| crystal | space group | functional | result |
|---|---|---|---|
| MoCaSe₄ | I4₁/a | r²SCAN | unit cell volume 670.1 Å³; number of atoms in the cell 24 |
| VCo3Ga4 | P4/mmm | r²SCAN | unit cell volume (8 atoms) 96.69 Å³ |